Computed values

formula	space group	method	unit cell volume (Z = 1) [Å³]
BeSiAs2	P-4m2	r2SCAN	75.56